DFT results

Ba3SrNi2P2O12 [P-4m2, #115] | DFT-PBEsol | density of states within about 0.4 eV of the Fermi level 0.472 states/eV per atom | spin polarisation near the Fermi level -59.42 % | largest spin moment on one atom 1.704 μB
BaIr4Si4 [I4/m, #87] | DFT-r2SCAN | density of states within about 0.4 eV of the Fermi level 0.257 states/eV per atom
La2Ru5Si4 [Fmmm, #69], Au on the Ru site (site 2 of 3), Au doping level: 5% | HSE12s | density of states within about 0.4 eV of the Fermi level 0.240 states/eV per atom
Sr6Ga9Al13Zn2 [P1, #1], near configuration | r2SCAN+D3(BJ)-ATM | density of states within about 0.4 eV of the Fermi level 0.224 states/eV per atom | interaction energy of the pair (negative for attraction) -0.079 eV
CrMoP2 [P-6m2, #187], (2,2) superlattice | HSEsol | density of states within about 0.4 eV of the Fermi level 0.327 states/eV per atom | shear modulus (Hill average) 177.4 GPa | Young's modulus (Hill average) 428.5 GPa | Poisson's ratio (Hill average) 0.208 | longitudinal speed of sound in a polycrystal 8.387 km/s | transverse speed of sound in a polycrystal 5.093 km/s
Zr8Rh2CuAg [Pmmm], 1 + 1 superlattice | DFT-PBEsol | density of states within about 0.4 eV of the Fermi level 0.657 states/eV per atom
Ni3Ir2PtCu9 [Cm, #8] | DFT-PBEsol | density of states within about 0.4 eV of the Fermi level 0.787 states/eV per atom | spin polarisation near the Fermi level -17.16 % | largest spin moment on one atom 0.423 μB
RhPdCuAl [F-43m, #216], neutral Al-on-Rh antisite defect, 32-atom supercell | r2SCAN+SOC | density of states within about 0.4 eV of the Fermi level 0.295 states/eV per atom
TaSe2 [C2/m, #12] | r2SCAN+D3(BJ) | density of states within about 0.4 eV of the Fermi level 0.490 states/eV per atom
Nb2V2PdIn [Cmm2], -2.4% uniaxial strain along [010], other dimensions held | DFT-PBEsol | density of states within about 0.4 eV of the Fermi level 0.807 states/eV per atom | energy relative to the unstrained cell 9.008 meV/atom | uniaxial stress, positive in tension -7.287 GPa
rutile WO2 [P42/mnm, #136] | optB86b-vdW | density of states within about 0.4 eV of the Fermi level 0.272 states/eV per atom
V4Cr2Mn3 [P-3m1], neutral V vacancy (next to 3 Cr, 7 Mn and 4 V), 36-atom cell | HSEsol | density of states within about 0.4 eV of the Fermi level 0.468 states/eV per atom
InCrFBrCl [Pmm2, #25], (2,2) superlattice | DFT-r2SCAN | density of states within about 0.4 eV of the Fermi level 0.150 states/eV per atom | spin polarisation near the Fermi level 99.85 % | largest spin moment on one atom 3.778 μB
CoNi3S4 [P-43m, #215] | rVV10 | density of states within about 0.4 eV of the Fermi level 0.873 states/eV per atom | spin polarisation near the Fermi level 11.16 % | largest spin moment on one atom 1.014 μB | magnetocrystalline anisotropy (positive for an easy axis) 0.000 meV/atom | magnetocrystalline anisotropy per volume (positive for an easy axis) 0.000 MJ/m³ | orbital moment of the most magnetic element 0.010 μB
La3P2S [C2/m] | AM05 | density of states within about 0.4 eV of the Fermi level 0.313 states/eV per atom
Mg4Au3Ga [P4/mmm, #123] | DFT-HSE06 | density of states within about 0.4 eV of the Fermi level 0.239 states/eV per atom
Cd2Sn2HgTe5 [P-1, #2], P-1 ordering, 56% unlike pairs | DFT-HSE06 | density of states within about 0.4 eV of the Fermi level 0.207 states/eV per atom
TaNbGaC [Pc], 2 + 2 superlattice | DFT-PBEsol | density of states within about 0.4 eV of the Fermi level 0.333 states/eV per atom
CeAu4Zn2 [I4/mmm] | DFT-PBEsol | density of states within about 0.4 eV of the Fermi level 1.474 states/eV per atom | spin polarisation near the Fermi level 38.26 % | largest spin moment on one atom 0.478 μB
Ni8In [I4/mmm, #139], ferromagnetic | DFT-r2SCAN | density of states within about 0.4 eV of the Fermi level 1.165 states/eV per atom | spin polarisation near the Fermi level -66.80 % | largest spin moment on one atom 0.613 μB
Ru2NiB2 [P4/mbm, #127], Pt on the Ni site, on 1 of 8 sublattice sites | r2SCAN+rVV10 | density of states within about 0.4 eV of the Fermi level 0.613 states/eV per atom
SrCaY2Au4Zn4 [C2/m, #12], under biaxial strain of +2.4% in the (001) plane, other dimensions fixed | DFT-PBEsol (remark: doubtful: the average over energy may be far from the value at the Fermi level itself, and can even change the other way) | density of states within about 0.4 eV of the Fermi level 0.635 states/eV per atom
DyAgCu4 [F-43m, #216] | DFT-HSE06 (remark: doubtful: the cells may be in different spin or electronic states, so their differences needn't come from the stated change) | density of states within about 0.4 eV of the Fermi level 0.751 states/eV per atom | spin polarisation near the Fermi level -44.37 % | largest spin moment on one atom 4.563 μB
FeB4 [Pnnm, #58], P on the B site (6-fold site), P doping level: 12.5% | DFT-PBEsol | density of states within about 0.4 eV of the Fermi level 0.383 states/eV per atom | spin polarisation near the Fermi level 1.03 % | net spin moment of the cell 0.449 μB | largest spin moment on one atom 0.553 μB